| Compound | Symmetry | Method | Result |
|---|---|---|---|
| CaCuSn | P4/nmm | r2SCAN-L | volume of the conventional unit cell 139.9 Å³; number of formula units Z 2 |
| NpUBa2S6 | P21/c, monoclinic | r2SCAN+rVV10 | volume of the conventional unit cell 557.6 Å³; number of atoms in the cell 20; volume per atom 27.88 Å³ |
| CuAu-I GaAlAs2 | - | GFN1-xTB (tight binding) | volume of the conventional unit cell 91.20 Å³; number of formula units Z 1 |
| LiBa2Cu3O6 | Fmmm | r2SCAN meta-GGA | volume of the conventional unit cell 1324 Å³; number of formula units Z 8 |
| AlSc3N4 | C2/m, monoclinic | r2SCAN meta-GGA | volume of the conventional unit cell 171.4 Å³; number of atoms in the cell 16; volume per atom 10.71 Å³ |
| MgHg2ZnTe4 | Pmm2 | PET-OMat-S (machine-learned potential) | volume of the conventional unit cell 274.6 Å³; number of atoms in the cell 8 |
| SnTiBa2O6 | Fm-3m, cubic | PET-OMat-S+D3(BJ) (machine-learned potential) | volume of the conventional unit cell 545.0 Å³; number of atoms in the cell 40 |
| AuAgBa3 | P-1, triclinic | r2SCAN meta-GGA | volume of the conventional unit cell (10 atoms) 416.7 Å³; volume per atom 41.67 Å³ |